Computed values

- tetragonal La2Pd4As3Te (space group #115): r²SCAN ΔE_hull 124 meV/atom, cohesive energy (E_coh) 4.45 eV per atom, density of states at the Fermi level 0.48 per eV per atom, bare linear specific-heat coefficient γb 11.4 mJ/(mol K²), theoretical density 8.44 g cm⁻³, SOC-corrected formation energy -0.935 eV per atom
- monoclinic Sc3CBr3 (space group #11): r²SCAN ΔE_hull 3 meV/atom, cohesive energy (E_coh) 4.88 eV per atom, density of states at the Fermi level 0.28 per eV per atom, bare linear specific-heat coefficient γb 4.55 mJ/(mol K²), theoretical density 4.32 g cm⁻³
- orthorhombic ZrVFe (space group #38): r²SCAN ΔE_hull 11 meV/atom, cohesive energy (E_coh) 5.10 eV per atom, density of states at the Fermi level 0.76 per eV per atom, bare linear specific-heat coefficient γb 5.40 mJ/(mol K²), theoretical density 6.97 g cm⁻³
- orthorhombic La2Y3Mg2 (space group #65): r²SCAN ΔE_hull 64 meV/atom, cohesive energy (E_coh) 3.39 eV per atom, density of states at the Fermi level 0.95 per eV per atom, bare linear specific-heat coefficient γb 15.68 mJ/(mol K²), theoretical density 4.45 g cm⁻³
- orthorhombic Ru3Rh13 (space group #38): r²SCAN ΔE_hull 19 meV/atom, cohesive energy (E_coh) 5.59 eV per atom, density of states at the Fermi level 1.14 per eV per atom, bare linear specific-heat coefficient γb 42.9 mJ/(mol K²), theoretical density 12.46 g cm⁻³
- orthorhombic CaFeZr2N4 (space group #63): r²SCAN ΔE_hull 48 meV/atom, cohesive energy (E_coh) 6.05 eV per atom, density of states at the Fermi level 0.27 per eV per atom, bare linear specific-heat coefficient γb 5.20 mJ/(mol K²), theoretical density 5.52 g cm⁻³
- MgZrIn (space group Amm2): r²SCAN ΔE_hull 21 meV/atom, cohesive energy (E_coh) 3.57 eV per atom, density of states at the Fermi level 0.38 per eV per atom, bare linear specific-heat coefficient γb 2.67 mJ/(mol K²), theoretical density 5.85 g cm⁻³
- hexagonal Sc5Sn3S (space group #193): r²SCAN ΔE_hull 0.0 meV/atom, cohesive energy (E_coh) 4.77 eV per atom, density of states at the Fermi level 0.55 per eV per atom, bare linear specific-heat coefficient γb 11.61 mJ/(mol K²), theoretical density 5.21 g cm⁻³, SOC-corrected formation energy -1.116 eV per atom